Computed values

monoclinic ZnSnSbP [Cc, #9], valence-band holes by HSE06 + spin-orbit coupling => thermoelectric power (TEP) at 300 K with doping of 1e+18 per cubic centimetre 352 μV K⁻¹, thermoelectric power (TEP) at 300 K with doping of 1e+19 per cubic centimetre 174 μV K⁻¹, thermoelectric power (TEP) at 300 K with doping of 1e+20 per cubic centimetre 68 μV K⁻¹, thermoelectric power (TEP) at 300 K with doping of 1e+21 per cubic centimetre 30 μV K⁻¹